Formula; Symmetry; Functional; Remark; Result
InIrO; No. 148; DFT-r2SCAN; -; "volume of the conventional unit cell (hexagonal axes) 3236 Å³; number of formula units Z 72; volume per atom 14.98 Å³"
CaCu; No. 63; DFT-r2SCAN; -; "volume of the conventional unit cell 188.7 Å³; number of atoms in the cell 8"
BiCoO3; No. 62; r2SCAN+U; -; volume of the conventional unit cell (Z = 4) 235.8 Å³
CdP2H; C2/c; DFT-r2SCAN; -; "volume of the conventional unit cell (Z = 8) 571.2 Å³; volume per atom 17.85 Å³"
VZnCd2Pb3; C2/m; DFT-PBEsol; not the ground state; volume of the conventional unit cell (Z = 2) 338.7 Å³
ZrNiSi2; No. 31; DFT-PBEsol; -; volume of the conventional unit cell (8 atoms) 112.5 Å³
TlIn; No. 74; DFT (LDA); -; volume of the conventional unit cell (Z = 8) 419.1 Å³
MnNi4Zn3; P4/mmm; DFT-r2SCAN; -; "volume of the conventional unit cell 93.76 Å³; number of formula units Z 1; volume per atom 11.72 Å³"
Zr3VFe8; No. 156; DFT-r2SCAN; -; volume of the conventional unit cell (12 atoms) 173.6 Å³
SiGe; P3m1; DFT (LDA); -; volume of the conventional unit cell (6 atoms) 125.6 Å³
LaTaPO; No. 129; MACE-MPA-0 (machine-learned potential); -; "volume of the conventional unit cell (8 atoms) 148.9 Å³; volume per atom 18.61 Å³"
WO2; No. 225; MS-B86bl; -; volume of the conventional unit cell (Z = 4) 119.8 Å³
Pt2SSeTe2; P3m1; PBE+D3(BJ); -; "volume of the conventional unit cell 126.7 Å³; number of formula units Z 1"
LuCuNI; P3m1; DFT-PBEsol; -; "volume of the conventional unit cell 77.35 Å³; number of formula units Z 1; volume per atom 19.34 Å³"
siderite (FeCO3); R-3c; DFT-PBE; -; "volume of the conventional unit cell (hexagonal axes) 297.8 Å³; number of atoms in the cell 30"
NiPtAl2; No. 123; DFT-r2SCAN; -; "volume of the conventional unit cell 52.73 Å³; number of formula units Z 1"